DFT results

When Pd2Ca3Sr2 (C2/m, monoclinic) is calculated with DFT (r2SCAN), the Pd NQCC (absolute value) is 65.8 MHz and the frequency of the uppermost Pd NQR line is 19.4 MHz.

When AlGaMgTe2Se2 (P1, triclinic) is calculated with r²SCAN+rVV10, the Ga NQCC (absolute value) is 3.23 MHz, the frequency of the uppermost Ga NQR line is 1.68 MHz, the V_zz(Al) is 0.48 ×10²¹ V/m², the η of the EFG at Al is 0.57, the Al NQCC (absolute value) is 1.69 MHz and the frequency of the uppermost Al NQR line is 0.481 MHz.

We ran DFT (r2SCAN) on In4AgPd2Ba (R-3m, rhombohedral) and found that its Pd NQCC (absolute value) is 18.0 MHz, its frequency of the uppermost Pd NQR line is 5.39 MHz, its V_zz(Ag) is -1.20 ×10²¹ V/m² and its η of the EFG at Ag is 0.00.

When BaCuTe2Se4 (I-42m) is calculated with r²SCAN+rVV10, the Cu NQCC (absolute value) is 5.46 MHz, the frequency of the uppermost Cu NQR line is 2.73 MHz, the V_zz(Te) is -66.1 ×10²¹ V/m², the η of the EFG at Te is 0.00, the V_zz(Se) is 38.7 ×10²¹ V/m² and the η of the EFG at Se is 0.44.

We ran DFT (r2SCAN) on Ni3MgSi2 (P6/mmm, hexagonal) and found that its Ni NQCC (absolute value) is 14.5 MHz, its frequency of the uppermost Ni NQR line is 7.23 MHz, its V_zz(Si) is -5.89 ×10²¹ V/m² and its η of the EFG at Si is 0.00.

We ran r²SCAN+U+rVV10 on MnOHCl (Pnma, orthorhombic) and found that its O NQCC (absolute value) is 6.80 MHz, its frequency of the uppermost O NQR line is 2.03 MHz, its V_zz(H) is 4.23 ×10²¹ V/m², its η of the EFG at H is 0.00, its H NQCC (absolute value) is 0.293 MHz and its frequency of the uppermost H NQR line is 0.220 MHz.

We ran DFT (r2SCAN) on Cr5VGe2 (P-4m2, tetragonal) and found that its Ge NQCC (absolute value) is 3.85 MHz and its frequency of the uppermost Ge NQR line is 0.623 MHz.

When Pd2ZrMg2 (Cmmm, orthorhombic) is calculated with DFT (r2SCAN), the Zr NQCC (absolute value) is 15.8 MHz, the frequency of the uppermost Zr NQR line is 4.73 MHz, the V_zz(Pd) is -2.61 ×10²¹ V/m², the η of the EFG at Pd is 0.34, the Pd NQCC (absolute value) is 41.7 MHz and the frequency of the uppermost Pd NQR line is 12.3 MHz.

We ran DFT (r2SCAN) on Al2Pt9Ti (P4/mmm, tetragonal) and found that its Al NQCC (absolute value) is 0.263 MHz and its frequency of the uppermost Al NQR line is 0.079 MHz.

We ran DFT (r2SCAN) on PdCuOSe (P4/nmm, tetragonal) and found that its O NQCC (absolute value) is 10.4 MHz, its frequency of the uppermost O NQR line is 3.11 MHz, its V_zz(Se) is 27.2 ×10²¹ V/m² and its η of the EFG at Se is 0.00.

When TiSc2Rb3Se6 (C2/m, monoclinic) is calculated with r²SCAN+rVV10, the Ti NQCC (absolute value) is 42.0 MHz and the frequency of the uppermost Ti NQR line is 8.83 MHz.

We ran DFT (r2SCAN) on GaRuSbO6 (P42nm) and found that its Ru NQCC (absolute value) is 203 MHz, its frequency of the uppermost Ru NQR line is 60.8 MHz, its V_zz(Sb) is 5.90 ×10²¹ V/m², its η of the EFG at Sb is 0.31, its Sb NQCC (absolute value) is 77.5 MHz and its frequency of the uppermost Sb NQR line is 22.8 MHz.